* MgZn2N2 (space group P-3m1), O on N's site, in equilibrium with the phases into which the crystal would decompose: r²SCAN with HSE06 band edges (remark: further charges may be stable) formation energy with Fermi level in mid gap 0.80 eV
* SrSn2Te4 (space group Cmcm): r²SCAN+rVV10 band centre from the Fermi level (filled shells, Te 5p) -2.57 eV
* body-centered cubic Mo, aluminum dissolved at low concentration: r²SCAN (remark: it replaces Mo) heat of solution from its element -0.69 eV, heat of solution at saturation 0.33 eV, change of volume -1.5 Å³ per solute atom, strongest binding with a neighbouring vacancy 0.03 eV
* BaGeTeO6 (space group P312): r²SCAN energy above hull 0.0 meV/atom, cohesive energy 4.76 eV/atom, density 5.44 g/cm³, formation energy with spin-orbit coupling -1.952 eV/atom